Simulation summary

Ga3GeNi4 [R3, #146] | r2SCAN | modulus of rigidity (G): 75 GPa | tensile modulus: 196 GPa
K4CdCl6 [R-3c], (10-11) surface, ending in K over Cl, from the bulk band edges | HSE06 | valence band maximum below the vacuum level: 7.2 eV
CaNiGe [P4/nmm] | r2SCAN | incompressibility: 66 GPa
CaMo2O8Pb [I-4, #82] | r2SCAN+rVV10 | ΔH_f: -2.4 eV/atom